Simulation summary

compound, space group, case, method, remark, result, measured
TmBi2O4I, P4/mmm, -, DFT (r2SCAN), -, root-mean-square displacement of thulium along the c axis at 298 K 0.088 Å; √⟨u_⊥c²⟩ of Tm at 298 K 0.071 Å; root-mean-square displacement of bismuth along the c axis at 298 K 0.077 Å; √⟨u_⊥c²⟩ of Bi at 298 K 0.073 Å; root-mean-square displacement of oxygen along the c axis at 298 K 0.095 Å; √⟨u_⊥c²⟩ of O at 298 K 0.080 Å, -
Ca4BiTe2Cl, I4/mmm, -, DFT (r2SCAN), doubtful, electron effective mass m* 0.39 m0, -
Y2Zn6Ge3, P-62m, -, DFT (r2SCAN), -, orbital-resolved DOS at EF for Y 4d (eV⁻¹ per Y atom) 0.35; orbital-resolved DOS at EF for Zn 3d (eV⁻¹ per Zn atom) 0.005; orbital-resolved DOS at EF for Ge 4s (eV⁻¹ per Ge atom) 0.015; orbital-resolved DOS at EF for Ge 4p (eV⁻¹ per Ge atom) 0.093, -
Pmn21 Ag3PS4(100) on Pm-3m BaSnO3(100), -, -, r2SCAN+rVV10, -, interfacial work of separation 0.835 J/m^2; d_min (film–substrate) 2.34 Å; interfacial dipole shift 0.184 eV, -
Cs2TlAsBr6, Fm-3m, -, r2SCAN+rVV10, -, V/N 37 Å3/atom, -
CdBr2, Fm-3m, -, M06-SX, -, calculated Eg 1.6 eV, CdBr2 (R-3m): band gap = 4.5 eV
Li3Ti4O8, R-3m, -, DFT (r2SCAN), -, net magnetic moment μ 0.0 μ_B/atom, -
Sc4Sb2N, I4/mmm, -, DFT (r2SCAN), -, orbital-resolved DOS at EF for Sc 3d (eV⁻¹ per Sc atom) 1.17; orbital-resolved DOS at EF for Sb 5s (eV⁻¹ per Sb atom) 0.006; orbital-resolved DOS at EF for Sb 5p (eV⁻¹ per Sb atom) 0.10; orbital-resolved DOS at EF for N 2p (eV⁻¹ per N atom) 0.071, -
Hf4CrC3P2, P-3m1, "double counting: fixed, bands: r2scan, kelvin: 600", r2SCAN+DMFT at 600 K with a fixed double counting, -, "spectral weight on magnetic ions normalised to the total at the poorer edge of the DMFT energy gap, assigned 0 if there is no gap or a broad band sets it 0.00 %", -
Ti2VPd3Ge3, Amm2, -, DFT-LDA, not the ground state; doubtful: it includes the strain energy of another functional's geometry, E_f -0.6 eV/atom, -
BaMg3Au, P21/m, -, DFT (r2SCAN), -, V/N 27 Å3/atom, -
RbRhGe, P4/nmm, -, DFT (r2SCAN), -, bulk modulus B 12 GPa, -
LiAg2SbS4, I-4, "uniaxial [110] strain of +1%, laterally clamped", hybrid DFT (HSE06), -, lowest Γ-point phonon frequency excluding acoustic modes (imaginary reported as negative) 34.96 cm-1, -
Y8P3NS3, R-3m, -, DFT (r2SCAN), -, ε2^inter(0.5 eV) 48; ε2^inter(0.75 eV) 16; ε2^inter(1 eV) 13; ε2^inter(1.25 eV) 11; ε2^inter(1.5 eV) 7.0; ε2^inter(2 eV) 3.3, -
AgIn5Te8, C2, -, r2SCAN+rVV10, -, effective hole mass along a direction tilted 7° from the normal to the b–c plane 0.35 m0; b-axis hole effective mass 0.72 m0; effective hole mass along a direction tilted 7° from the c axis 0.97 m0, -
MgAl2SeS3, Cm, -, DFT (PBEsol), -, Hill-averaged shear modulus GH 21.29 GPa; isotropic Young's modulus in the Voigt–Reuss–Hill (VRH) scheme 55.37 GPa; highest zone-center phonon frequency of the computed cell 470.3 cm-1; mixing enthalpy with respect to P-42m MgAl2Se4 and P-42m MgAl2S4 3.334 meV/atom; ν_VRH 0.300; longitudinal wave velocity of the polycrystalline aggregate 5.263 km/s, -
BaNpO4(OH)·H2O, P-1, -, DFT (r2SCAN), -, rms atomic displacement of barium per Cartesian direction at 298 K 0.105 Å; rms atomic displacement of neptunium per Cartesian direction at 298 K 0.089 Å; rms atomic displacement of oxygen per Cartesian direction at 298 K 0.130 Å; rms atomic displacement of hydrogen per Cartesian direction at 298 K 0.204 Å, -
"a-ZrO2-Bi2O3-Nb2O5 (26.7 mol% Bi2O3 and 6.7 mol% Nb2O5, balance ZrO2)", -, -, r2SCAN+rVV10, a learned potential made the glass, electronic contribution to the dielectric constant 5.02; relative permittivity εr (static) 26.8, -
CrIr3, Pm-3m, "uniaxial [111] strain of +1.5%, laterally clamped", PBEsol+DMFT, -, largest paramagnetic-state d-shell local moment at long times 1.174 Bohr magnetons; instantaneous d-shell moment (maximum over sites) 2.353 Bohr magnetons; quasi-particle mass in units of the bare band mass 1.875, -
Mg5ZnO6, C2/m, free holes, HSE06 + spin-orbit coupling, -, maximum power factor per unit relaxation time (PF/τ) at room temperature 8.8 ×10¹⁰ W/(m K² s); maximum power factor per unit relaxation time (PF/τ) at 600 K 31 ×10¹⁰ W/(m K² s); maximum power factor per unit relaxation time (PF/τ) at 900 K 46 ×10¹⁰ W/(m K² s), -
Ir5Rh, P4/mmm, -, DFT (r2SCAN), -, DOS within ~0.2 eV of EF 0.927 states/eV per atom; free-carrier plasma energy averaged over all directions 9.728 eV; ab-plane unscreened plasma frequency 9.969 eV; intraband plasma frequency ωp (E ∥ c) 9.228 eV; direction-averaged ρλ 4.109 10⁻¹⁶ Ω m²; (ρλ)_ab 3.888 10⁻¹⁶ Ω m², -
Rb2Na2PaSe4, C2/m, -, r2SCAN+rVV10 shifted to the HSE06 gap, -, 589 nm refractive index for polarization 8° off the c-axis 2.05; index of refraction at 589 nm approximately perpendicular to the bc-plane 2.14; b-axis refractive index at 589 nm 2.15, -
Cs2MoBrCl5, I4mm, -, r2SCAN+U+rVV10 shifted to the HSE06 gap, -, calculated absorption edge offset above Eg 1.03 eV; absorption threshold for vertical transitions at α = 10 μm⁻¹ 2.87 eV; α_direct at λ = 589 nm 0.024 per μm; ideal solar cell efficiency for a 0.5 μm thick absorber with direct absorption only 7.1 %, -
quartz (SiO2), P3_221, Mg–P complex (Mg(Si)–P(Si)), hybrid DFT (HSE06), the host may rearrange around Mg_Si–P_Si(+2); the host may rearrange around Mg_Si–P_Si(+1), charge-state transition level (2+/+) referenced to the VBM 0.61 eV; charge-state transition level (2+/+) under the CBM 7.17 eV, -